NbOI2Cl (space group #5) | r2SCAN+rVV10 | principal EFG component V_zz at the Nb site: -23.7 ×10²¹ V/m² | niobium electric field gradient (EFG) asymmetry parameter: 0.12 | absolute value of the nuclear quadrupole coupling constant of niobium: 183 MHz | position of the highest-frequency peak in the niobium NQR spectrum: 30.5 MHz | principal EFG component V_zz at the O site: -1.83 ×10²¹ V/m² | oxygen electric field gradient (EFG) asymmetry parameter: 0.18
MgInSb (space group #62) | r2SCAN+rVV10 | principal EFG component V_zz at the Mg site: -0.46 ×10²¹ V/m² | magnesium electric field gradient (EFG) asymmetry parameter: 0.80 | absolute value of the nuclear quadrupole coupling constant of magnesium: 2.21 MHz | position of the highest-frequency peak in the magnesium NQR spectrum: 0.604 MHz | principal EFG component V_zz at the In site: 1.52 ×10²¹ V/m² | indium electric field gradient (EFG) asymmetry parameter: 0.33
LaPtSb (space group #156) | r2SCAN+rVV10 | principal EFG component V_zz at the La site: -2.33 ×10²¹ V/m² | lanthanum electric field gradient (EFG) asymmetry parameter: 0.00 | absolute value of the nuclear quadrupole coupling constant of lanthanum: 11.6 MHz | position of the highest-frequency peak in the lanthanum NQR spectrum: 2.49 MHz | principal EFG component V_zz at the Sb site: -13.8 ×10²¹ V/m² | antimony electric field gradient (EFG) asymmetry parameter: 0.00
Ti6CBr12 (space group #2) | r2SCAN+U+rVV10 | principal EFG component V_zz at the C site: 0.90 ×10²¹ V/m² | carbon electric field gradient (EFG) asymmetry parameter: 0.82